{"formula": "Ba4SnF10", "sg": "I4/m", "case": "electrons", "xc": "HSE06+SOC", "highest power factor normalised by the relaxation time at room temperature [×10¹⁰ W/(m K² s)]": 8.5, "highest power factor normalised by the relaxation time at 600 K [×10¹⁰ W/(m K² s)]": 11, "highest power factor normalised by the relaxation time at 900 K [×10¹⁰ W/(m K² s)]": 9.5}
{"formula": "Si2Se3S", "sg": "Cm", "case": "holes", "xc": "r2SCAN+SOC", "highest power factor normalised by the relaxation time at room temperature [×10¹⁰ W/(m K² s)]": 11, "highest power factor normalised by the relaxation time at 600 K [×10¹⁰ W/(m K² s)]": 23, "highest power factor normalised by the relaxation time at 900 K [×10¹⁰ W/(m K² s)]": 31}
{"formula": "KLaSiC4N8", "sg": "P2_12_12", "case": "hole-type charge carriers", "xc": "HSE06+SOC", "highest power factor normalised by the relaxation time at room temperature [×10¹⁰ W/(m K² s)]": 8.3, "highest power factor normalised by the relaxation time at 600 K [×10¹⁰ W/(m K² s)]": 13, "highest power factor normalised by the relaxation time at 900 K [×10¹⁰ W/(m K² s)]": 14}
{"formula": "BeCaB2O5", "sg": "P2_1/c", "case": "hole-type charge carriers", "xc": "r2SCAN+SOC", "remark": "The holes are so heavy that they may hop rather than move in bands, which the calculation assumes", "highest power factor normalised by the relaxation time at room temperature [×10¹⁰ W/(m K² s)]": 9.8, "highest power factor normalised by the relaxation time at 600 K [×10¹⁰ W/(m K² s)]": 13}
{"formula": "hexagonal BaZrSe3", "sg": "P63/mmc", "case": "holes", "xc": "r2SCAN+SOC", "remark": "The undoped crystal's own electrons and holes change the coefficient by 10 μV/K or more up to 10¹⁹ per cm³ at 300 K, up to 10²⁰ at 600 K and up to 10²⁰ at 900 K, and the second set's often at heavier doping and lower temperature too. Those values hang on the gap, and on giving electrons and holes the same relaxation time. r2SCAN can close a real gap. HSE06 gives these bands a gap of 0.02 eV", "largest ratio of power factor to scattering time at room temperature with a thermopower of at least 100 μV/K in magnitude [×10¹⁰ W/(m K² s)]": 9.6}
{"formula": "Zr2TiPd4Sb4", "sg": "I-42m", "case": "holes", "xc": "HSE06+SOC", "highest power factor normalised by the relaxation time at room temperature [×10¹⁰ W/(m K² s)]": 10, "highest power factor normalised by the relaxation time at 600 K [×10¹⁰ W/(m K² s)]": 29, "highest power factor normalised by the relaxation time at 900 K [×10¹⁰ W/(m K² s)]": 47}
{"formula": "OsMg2H6", "sg": "Fm-3m", "case": "hole-type charge carriers", "xc": "r2SCAN+SOC", "remark": "The holes are so heavy that they may hop rather than move in bands, which the calculation assumes", "highest power factor normalised by the relaxation time at room temperature [×10¹⁰ W/(m K² s)]": 22, "highest power factor normalised by the relaxation time at 600 K [×10¹⁰ W/(m K² s)]": 34, "highest power factor normalised by the relaxation time at 900 K [×10¹⁰ W/(m K² s)]": 38}
{"formula": "Y2Te4O11", "sg": "C2/c", "case": "holes", "xc": "HSE06+SOC", "highest power factor normalised by the relaxation time at room temperature [×10¹⁰ W/(m K² s)]": 8.4, "highest power factor normalised by the relaxation time at 600 K [×10¹⁰ W/(m K² s)]": 11, "highest power factor normalised by the relaxation time at 900 K [×10¹⁰ W/(m K² s)]": 13}
{"formula": "CdZnSe2", "sg": "P-4m2", "case": "holes", "xc": "HSE06+SOC", "largest ratio of power factor to scattering time at room temperature with a thermopower of at least 100 μV/K in magnitude [×10¹⁰ W/(m K² s)]": 6.6, "largest ratio of power factor to scattering time at 600 K with a thermopower of at least 100 μV/K in magnitude [×10¹⁰ W/(m K² s)]": 21}
{"formula": "stannite SnCdCu2S4", "case": "negative charge carriers (e⁻)", "xc": "r2SCAN+SOC", "remark": "The undoped crystal's own electrons and holes change the coefficient by 10 μV/K or more up to 10¹⁸ per cm³ at 600 K and up to 10¹⁹ at 900 K, and the second set's often at heavier doping and lower temperature too. Those values hang on the gap, and on giving electrons and holes the same relaxation time. r2SCAN usually makes a gap too narrow. HSE06 gives these bands a gap of 1.07 eV", "highest power factor normalised by the relaxation time at room temperature [×10¹⁰ W/(m K² s)]": 1.0, "highest power factor normalised by the relaxation time at 600 K [×10¹⁰ W/(m K² s)]": 3.2, "highest power factor normalised by the relaxation time at 900 K [×10¹⁰ W/(m K² s)]": 8.5}
{"formula": "Li3BN2", "sg": "P2_1/c", "case": "hole-type charge carriers", "xc": "HSE06+SOC", "highest power factor normalised by the relaxation time at room temperature [×10¹⁰ W/(m K² s)]": 9.7, "highest power factor normalised by the relaxation time at 600 K [×10¹⁰ W/(m K² s)]": 23, "highest power factor normalised by the relaxation time at 900 K [×10¹⁰ W/(m K² s)]": 37}
{"formula": "CaBa3Ge2O6", "sg": "P-3m1", "case": "hole-type charge carriers", "xc": "r2SCAN+SOC", "highest power factor normalised by the relaxation time at room temperature [×10¹⁰ W/(m K² s)]": 4.4, "highest power factor normalised by the relaxation time at 600 K [×10¹⁰ W/(m K² s)]": 11, "highest power factor normalised by the relaxation time at 900 K [×10¹⁰ W/(m K² s)]": 17}
{"formula": "CeHf3O8", "sg": "P-1", "case": "holes", "xc": "HSE06+SOC", "highest power factor normalised by the relaxation time at room temperature [×10¹⁰ W/(m K² s)]": 10, "highest power factor normalised by the relaxation time at 600 K [×10¹⁰ W/(m K² s)]": 14, "highest power factor normalised by the relaxation time at 900 K [×10¹⁰ W/(m K² s)]": 16}
{"formula": "Sr3BO3As", "sg": "P6_3/mmc", "case": "hole-type charge carriers", "xc": "HSE06+SOC", "highest power factor normalised by the relaxation time at room temperature [×10¹⁰ W/(m K² s)]": 28, "highest power factor normalised by the relaxation time at 600 K [×10¹⁰ W/(m K² s)]": 37}
{"formula": "shandite-type SnInCo3S2", "case": "hole-type charge carriers", "xc": "HSE06+SOC", "highest power factor normalised by the relaxation time at room temperature [×10¹⁰ W/(m K² s)]": 11, "highest power factor normalised by the relaxation time at 600 K [×10¹⁰ W/(m K² s)]": 34, "highest power factor normalised by the relaxation time at 900 K [×10¹⁰ W/(m K² s)]": 62}
{"formula": "Zn4OF6", "sg": "P42/nmc", "case": "holes", "xc": "r2SCAN+SOC", "highest power factor normalised by the relaxation time at room temperature [×10¹⁰ W/(m K² s)]": 19, "highest power factor normalised by the relaxation time at 600 K [×10¹⁰ W/(m K² s)]": 23, "highest power factor normalised by the relaxation time at 900 K [×10¹⁰ W/(m K² s)]": 23}
{"formula": "SrPdTeO6", "sg": "P312", "case": "electrons", "xc": "r2SCAN+SOC", "highest power factor normalised by the relaxation time at room temperature [×10¹⁰ W/(m K² s)]": 14, "highest power factor normalised by the relaxation time at 600 K [×10¹⁰ W/(m K² s)]": 25, "highest power factor normalised by the relaxation time at 900 K [×10¹⁰ W/(m K² s)]": 27}
{"formula": "Nb2Ca2O7", "sg": "P2_1", "case": "negative charge carriers (e⁻)", "xc": "HSE06+SOC", "highest power factor normalised by the relaxation time at room temperature [×10¹⁰ W/(m K² s)]": 4.6, "highest power factor normalised by the relaxation time at 600 K [×10¹⁰ W/(m K² s)]": 13, "highest power factor normalised by the relaxation time at 900 K [×10¹⁰ W/(m K² s)]": 16}
{"formula": "SrPS4", "sg": "P-1", "case": "negative charge carriers (e⁻)", "xc": "r2SCAN+SOC", "highest power factor normalised by the relaxation time at room temperature [×10¹⁰ W/(m K² s)]": 13, "highest power factor normalised by the relaxation time at 600 K [×10¹⁰ W/(m K² s)]": 18, "highest power factor normalised by the relaxation time at 900 K [×10¹⁰ W/(m K² s)]": 18}
{"formula": "KCaBe2B2O6F", "sg": "P-31c", "case": "hole-type charge carriers", "xc": "r2SCAN+SOC", "highest power factor normalised by the relaxation time at room temperature [×10¹⁰ W/(m K² s)]": 19, "highest power factor normalised by the relaxation time at 600 K [×10¹⁰ W/(m K² s)]": 21, "highest power factor normalised by the relaxation time at 900 K [×10¹⁰ W/(m K² s)]": 20}
{"formula": "Te3Se4", "sg": "C2/m", "case": "hole-type charge carriers", "xc": "r2SCAN+SOC", "remark": "The undoped crystal's own electrons and holes change the coefficient by 10 μV/K or more up to 10²¹ per cm³ at 300 K, up to 10²¹ at 600 K and up to 10²¹ at 900 K, and the second set's often at heavier doping and lower temperature too. Those values, of which some even have their sign reversed, hang on the overlap, and on giving electrons and holes the same relaxation time. r2SCAN can close a real gap. HSE06 gives these bands no gap", "highest power factor normalised by the relaxation time at room temperature [×10¹⁰ W/(m K² s)]": 0.0014, "highest power factor normalised by the relaxation time at 600 K [×10¹⁰ W/(m K² s)]": 0.11, "highest power factor normalised by the relaxation time at 900 K [×10¹⁰ W/(m K² s)]": 0.74}
{"formula": "LiBaAs", "sg": "P-6m2", "case": "electrons", "xc": "r2SCAN+SOC", "remark": "The undoped crystal's own electrons and holes change the coefficient by 10 μV/K or more up to 10¹⁸ per cm³ at 900 K, and the second set's often at heavier doping and lower temperature too. Those values hang on the gap, and on giving electrons and holes the same relaxation time. r2SCAN usually makes a gap too narrow. HSE06 gives these bands a gap of 1.20 eV", "largest ratio of power factor to scattering time at room temperature with a thermopower of at least 100 μV/K in magnitude [×10¹⁰ W/(m K² s)]": 3.0}
{"formula": "In2Ca2O5", "sg": "Ima2", "case": "negative charge carriers (e⁻)", "xc": "r2SCAN+SOC", "highest power factor normalised by the relaxation time at room temperature [×10¹⁰ W/(m K² s)]": 2.5, "highest power factor normalised by the relaxation time at 600 K [×10¹⁰ W/(m K² s)]": 6.7, "highest power factor normalised by the relaxation time at 900 K [×10¹⁰ W/(m K² s)]": 12}
{"formula": "Pb4Zr3TiO12", "sg": "Pm", "case": "holes", "xc": "r2SCAN+SOC", "highest power factor normalised by the relaxation time at room temperature [×10¹⁰ W/(m K² s)]": 8.9, "highest power factor normalised by the relaxation time at 600 K [×10¹⁰ W/(m K² s)]": 26, "highest power factor normalised by the relaxation time at 900 K [×10¹⁰ W/(m K² s)]": 41}
{"formula": "terlinguaite (Hg2OCl)", "case": "hole-type charge carriers", "xc": "r2SCAN+SOC", "highest power factor normalised by the relaxation time at room temperature [×10¹⁰ W/(m K² s)]": 14, "highest power factor normalised by the relaxation time at 600 K [×10¹⁰ W/(m K² s)]": 24, "highest power factor normalised by the relaxation time at 900 K [×10¹⁰ W/(m K² s)]": 29}
{"formula": "KNOF2", "sg": "Pnma", "case": "negative charge carriers (e⁻)", "xc": "HSE06+SOC", "remark": "The electrons are so heavy that they may hop rather than move in bands, which the calculation assumes", "highest power factor normalised by the relaxation time at room temperature [×10¹⁰ W/(m K² s)]": 10, "highest power factor normalised by the relaxation time at 600 K [×10¹⁰ W/(m K² s)]": 12, "highest power factor normalised by the relaxation time at 900 K [×10¹⁰ W/(m K² s)]": 12}
{"formula": "Ba3Zr2S7", "sg": "I4/mmm", "case": "holes", "xc": "HSE06+SOC", "largest ratio of power factor to scattering time at room temperature with a thermopower of at least 100 μV/K in magnitude [×10¹⁰ W/(m K² s)]": 7.9}
{"formula": "MgSrB2O5", "sg": "P2_1/c", "case": "hole-type charge carriers", "xc": "r2SCAN+SOC", "remark": "The holes are so heavy that they may hop rather than move in bands, which the calculation assumes", "highest power factor normalised by the relaxation time at 900 K [×10¹⁰ W/(m K² s)]": 15}
{"formula": "SmKCs2Cl6", "sg": "Fm-3m", "case": "hole-type charge carriers", "xc": "r2SCAN+SOC", "highest power factor normalised by the relaxation time at room temperature [×10¹⁰ W/(m K² s)]": 20, "highest power factor normalised by the relaxation time at 600 K [×10¹⁰ W/(m K² s)]": 24, "highest power factor normalised by the relaxation time at 900 K [×10¹⁰ W/(m K² s)]": 24}
{"formula": "Tl2Sr(SeO4)2", "sg": "R-3m", "case": "electrons", "xc": "HSE06+SOC", "largest ratio of power factor to scattering time at room temperature with a thermopower of at least 100 μV/K in magnitude [×10¹⁰ W/(m K² s)]": 6.9}
{"formula": "Sn2AgAs3", "sg": "Cc", "case": "hole-type charge carriers", "xc": "HSE06+SOC", "largest ratio of power factor to scattering time at 600 K with a thermopower of at least 100 μV/K in magnitude [×10¹⁰ W/(m K² s)]": 14}
{"formula": "ZnHgSe2", "sg": "Pmn2_1", "case": "hole-type charge carriers", "xc": "r2SCAN+SOC", "remark": "The undoped crystal's own electrons and holes change the coefficient by 10 μV/K or more up to 10¹⁹ per cm³ at 600 K and up to 10¹⁹ at 900 K, and the second set's often at heavier doping and lower temperature too. Those values, of which some even have their sign reversed, hang on the gap, and on giving electrons and holes the same relaxation time. r2SCAN usually makes a gap too narrow", "highest power factor normalised by the relaxation time at room temperature [×10¹⁰ W/(m K² s)]": 6.6, "highest power factor normalised by the relaxation time at 900 K [×10¹⁰ W/(m K² s)]": 32}